Sc3Zr2Bi3 [#193] by r²SCAN => interband contribution to ε_2 at 3 eV 11, interband contribution to ε_2 at 5 eV 12
ScZn2Ge2 [#63] by r²SCAN => interband contribution to ε_2 at 3 eV 20, interband contribution to ε_2 at 5 eV 7.8